Li2PbGeS4 (No. 121) / HSE06 hybrid DFT / HSE06 maximum zone-center phonon frequency without the non-analytical term correction: 399 cm⁻¹ / IR intensity of the strongest mode (HSE06): 1427 km/mol per formula unit / volume-normalized sum of all IR mode intensities calculated with HSE06: 23.05 km/mol per Å³ / HSE06 intensity of the strongest IR band as a share of the total IR intensity: 37 % / position of the strongest IR peak (HSE06): 373 cm⁻¹